DFT results

Task: estimate the DFT-r2SCAN result for tetragonal CdAgAsS<sub>3</sub> (P4<sub>3</sub>22, tetragonal).
Answer: net moment per formula unit 0.00 μB

Task: estimate the DFT-PBEsol result for monoclinic RuGdO<sub>4</sub> (P2<sub>1</sub>/c, monoclinic) (remark: not the ground state).
Answer: total spin moment per formula unit 6.98 μB

Task: estimate the r2SCAN+rVV10 result for monoclinic TiPbO<sub>4</sub> (P2<sub>1</sub>/c, monoclinic).
Answer: magnetic moment 0.00 μB per formula unit

Task: estimate the DFT-r2SCAN result for monoclinic V<sub>8</sub>IrZr<sub>3</sub>Ca<sub>4</sub>O<sub>32</sub> (C2, monoclinic) (remark: the magnetic order is undecided).
Answer: total magnetic moment 1.00 μB per formula unit

Q: What does DFT-r2SCAN give for Ba2CaMoO6 (Fm-3m)?
A: The magnetic moment is 0.00 μB per formula unit.

Task: estimate the DFT-r2SCAN result for triclinic Ca<sub>3</sub>S<sub>2</sub>O<sub>11</sub>Te (P1, triclinic).
Answer: net magnetic moment 0.00 μB/formula unit

Q: What does DFT-r2SCAN give for orthorhombic ZrS<sub>2</sub> (Pnma, orthorhombic)?
A: The net magnetic moment per formula unit is 0.00 μB.

Q: What does DFT-r2SCAN give for orthorhombic VTlO<sub>3</sub> (Pma2, orthorhombic)?
A: The total magnetic moment is 0.00 μB/formula unit.

Q: What does r2SCAN+rVV10 give for enargite-type Cu<sub>3</sub>PSe<sub>4</sub>?
A: The magnetic moment per formula unit is 0.00 μB.

Q: What does DFT-r2SCAN give for orthorhombic Ni<sub>5</sub>Si (Cmmm, orthorhombic)?
A: The magnetic moment per formula unit is 1.87 μB.

Q: What does DFT-r2SCAN give for rhombohedral Cu<sub>4</sub>NaAs<sub>2</sub> (R-3m, rhombohedral)?
A: The magnetic moment per formula unit is 0.00 μB.

Q: What does DFT-r2SCAN give for trigonal RuI<sub>3</sub> (P-31m, trigonal) (remark: another spin order may be lower)?
A: The magnetic moment is 0.99 μB per formula unit.

Task: estimate the PBE+U result for tetragonal WNi<sub>6</sub>Ba<sub>4</sub>O<sub>16</sub> (I-4m2, tetragonal) (remark: another spin order may be lower).
Answer: magnetic moment 5.99 μB per formula unit

Task: estimate the DFT-r2SCAN result for Al2TiO5 (P-1).
Answer: magnetic moment 0.00 μB/formula unit

Task: estimate the HSEsol result for orthorhombic Al<sub>2</sub>GaN<sub>3</sub> (Pnnm, orthorhombic).
Answer: magnetic moment 0.00 μB per formula unit

Q: What does r2SCAN+rVV10 give for Zn(C4H6N2)(HPO3) (P212121)?
A: The magnetic moment is 0.00 μB/formula unit.

Task: estimate the r2SCAN+rVV10 result for orthorhombic MoBr<sub>3</sub> (Pmmn, orthorhombic).
Answer: net moment 0.00 μB/formula unit

Task: estimate the DFT-r2SCAN result for wurtzite-stannite MgCu<sub>2</sub>SiS<sub>4</sub>.
Answer: magnetic moment 0.00 μB per formula unit

Task: estimate the DFT-HSE06 result for rhombohedral AgNO<sub>3</sub> (R3m, rhombohedral).
Answer: magnetic moment per formula unit 0.00 μB

Q: What does DFT-r2SCAN give for orthorhombic RuNaKO<sub>4</sub> (Pna2<sub>1</sub>, orthorhombic)?
A: The net moment is 0.00 μB/formula unit.

Q: What does DFT-r2SCAN give for rhombohedral TaTi<sub>3</sub>ScC<sub>5</sub> (R3m, rhombohedral)?
A: The net magnetic moment is 0.00 μB/formula unit.

Q: What does DFT-r2SCAN give for trigonal Be<sub>2</sub>GdKGe<sub>2</sub> (P-3m1, trigonal)?
A: The magnetic moment is 7.11 μB/formula unit.

Task: estimate the DFT-r2SCAN result for Fe6Si6H (P21).
Answer: net magnetic moment per formula unit 5.09 μB

Task: estimate the DFT-PBE result for Ag3Co3Sn2 (R-3m) (remark: another spin order may be lower).
Answer: magnetic moment 3.24 μB per formula unit

Q: What does MS-PBEl give for VPtSe3Te (Cm) (remark: another spin order may be lower)?
A: The total magnetic moment is 1.00 μB per formula unit.

Task: estimate the HSE03 result for MoVSe2Te2 (P3m1) (remark: another spin order may be lower).
Answer: net magnetic moment 1.00 μB/formula unit

Q: What does DFT-r2SCAN give for orthorhombic AlRu<sub>2</sub>Y<sub>2</sub> (Immm, orthorhombic)?
A: The net moment is 0.00 μB per formula unit.

Task: estimate the r2SCAN+U result for CrMoCl6 (R3).
Answer: total magnetic moment 0.00 μB/formula unit

Q: What does DFT-r2SCAN give for trigonal CuRaKF<sub>6</sub> (P312, trigonal)?
A: The net magnetic moment per formula unit is 0.00 μB.

Task: estimate the PBE+D3(BJ) result for VSnS2Se2 (P3m1) (remark: another spin order may be lower).
Answer: total spin moment 1.04 μB per formula unit

Q: What does r2SCAN+U give for Ni3GeO5 (P-31m)?
A: The total magnetic moment per formula unit is 0.00 μB.

Q: What does r2SCANh give for monoclinic PbGe<sub>15</sub>O<sub>32</sub> (C2, monoclinic)?
A: The total spin moment is 0.00 μB per formula unit.